We ran HISS on BaScGa [P4/nmm, No. 129] and found that its volume of the unit cell is 186.8 Å³ and its number of atoms in the cell is 6.